Calculated properties

* CaFeTi(PO4)3 (space group R3c): r2SCAN+U gap slope with pressure 31.4 meV/GPa, calculated gap slope with log volume -4.25 eV, calculated least direct gap slope with log volume -4.25 eV, log moment slope with log volume 0.02, hydrostatic bulk modulus 135 GPa
* rhombohedral NiPt$_3$O$_8$ (space group R-3m, rhombohedral): r2SCAN+rVV10 gap slope with pressure -12.9 meV/GPa, calculated gap slope with log volume 0.72 eV, calculated least direct gap slope with log volume 0.72 eV, hydrostatic bulk modulus 55.5 GPa
* Sr4CaAu2O8 (space group I4/mmm): r2SCAN meta-GGA gap slope with pressure 3.8 meV/GPa, calculated gap slope with log volume -0.39 eV, calculated least direct gap slope with log volume -0.39 eV, hydrostatic bulk modulus 102 GPa
* hexagonal La$_3$CuSiSe$_7$ (space group P6$_3$, hexagonal): r2SCAN+rVV10 gap slope with pressure -15.4 meV/GPa, calculated gap slope with log volume 0.91 eV, calculated least direct gap slope with log volume 0.24 eV, hydrostatic bulk modulus 59.4 GPa